Computed values

compound  space group  method  unit cell volume [Å³]  number of formula units Z  volume per atom [Å³]
Mn4Pt15Ga  P4/mmm  r²SCAN  298.8  1  14.94
Cu2SiTe3  Cc  HSEsol  608.4  4  25.35